Formula	Symmetry	System	Functional	Remark	Result
Y2ZrAs3	I4/mmm	-	BEEF-vdW	-	volume per atom 23.2 Å³/atom
Si–Ta–O–N glass (26.7 at.% Si, 6.7 at.% Ta, 60 at.% O and 6.7 at.% N)	-	-	HSE06	a learned potential made the glass	calculated E$_g$ (with band tails) 4.022 eV
Ba2NiAs3	Fmmm	-	r2SCAN+rVV10	-	mean Ba Bader volume 27.0 Å³; mean Ni Bader volume 18.2 Å³; mean As Bader volume 28.6 Å³
GaOF	P41212	holes	HSE06 + SOC	-	maximum PF/τ at room temperature 8.5 ×10¹⁰ W/(m K² s); maximum PF/τ at 600 K 18 ×10¹⁰ W/(m K² s); maximum PF/τ at 900 K 20 ×10¹⁰ W/(m K² s)
Na$_2$CoHfF$_8$	Cmmm	-	HSE06	-	maximum absolute local magnetic moment on Co (atomic-sphere integration) 2.57 Bohr magnetons
Cs$_3$TlF$_4$	R3m	biaxial ε$_∥$ = -1%, (0001) plane	GW (G₀W₀@r2SCAN)	-	calculated E$_g$ 6.67 eV
PdZn$_2$	Fm$\bar{3}$m	-	LDA	-	lowest zone-centre optic mode frequency (negative when imaginary) 162.2 cm⁻¹
Sr$_2$SiSe$_2$S$_2$	P2$_1$/m	-	r2SCAN+rVV10	-	EFG V$_{zz}$ (Si) 0.27 ×10²¹ V/m²; (V$_{xx}$ − V$_{yy}$)/V$_{zz}$ at the Si site 0.80; EFG V$_{zz}$ (Se) 23.0 ×10²¹ V/m²; (V$_{xx}$ − V$_{yy}$)/V$_{zz}$ at the Se site 0.08